Calculated properties

Task: estimate the GGA-PBEsol result for lithium thioindate (LiInS2) [I4/mcm].
Answer: unit cell volume (16 atoms) 318.5 Å³ and volume per atom 19.91 Å³

Task: estimate the r2SCAN+rVV10 result for ScHf(CN2)2N [P21/m].
Answer: unit cell volume 219.4 Å³ and number of formula units Z 2

Task: estimate the r²SCAN result for Li3YP2 [P-3m1].
Answer: unit cell volume 96.66 Å³ and number of atoms in the cell 6

Q: What does PET-OMAD-S (machine-learned potential) give for CaRh2Si2 [I4/mmm]?
A: The unit cell volume is 163.1 Å³ and the number of formula units Z is 2.

Q: What does DFT-LDA give for Ni2Ga2Ge [C2/m]?
A: The unit cell volume (10 atoms) is 132.4 Å³.

Q: What does HSE give for Li2Ge [Cmcm]?
A: The unit cell volume is 185.2 Å³ and the number of atoms in the cell is 12.

Q: What does r²SCAN give for NbFePt14 [P4/mmm]?
A: The unit cell volume is 243.7 Å³ and the number of atoms in the cell is 16.

Task: estimate the SCAN+rVV10 result for ScAlTe3 [R-3].
Answer: unit cell volume (hexagonal axes, 30 atoms) 845.3 Å³ and volume per atom 28.18 Å³

Q: What does PET-OMAD-S (machine-learned potential) give for lanthanum tantalate (LaTaO4) [I41/a]?
A: The unit cell volume (Z = 4) is 340.9 Å³.

Task: estimate the HSE result for BeGePSb [Cc].
Answer: unit cell volume 334.4 Å³ and number of formula units Z 4

Task: estimate the r²SCAN result for Ag5AuF4 [Cm].
Answer: unit cell volume 323.2 Å³ and number of formula units Z 2

Q: What does HSE give for La4Ni3PdO10 [P-1]?
A: The unit cell volume is 235.7 Å³, the number of atoms in the cell is 18 and the volume per atom is 13.10 Å³.

Q: What does GGA-PBEsol give for gold (Au) [Fm-3m]?
A: The unit cell volume (4 atoms) is 68.01 Å³.

Q: What does PBE+U give for AgV3O8 [P21/m]?
A: The unit cell volume is 318.0 Å³ and the number of formula units Z is 2.

Task: estimate the r2SCAN+U result for cobalt trifluoride (CoF3) [I4/m].
Answer: unit cell volume 212.2 Å³ and number of formula units Z 4

Q: What does r2SCAN+SOC give for AlPS2Se2 [P1]?
A: The unit cell volume is 149.2 Å³ and the number of atoms in the cell is 6.